DFT results

| formula | symmetry | method | result |
|---|---|---|---|
| Ag3CsSe2 | C2/m | DFT-PBE | density 6.26 g/cm³; energy above competing phases 42 meV/atom; cohesive energy 2.70 eV/atom |
| AsCl5 | I41/amd | r2SCAN+D3 | density 2.35 g/cm³ |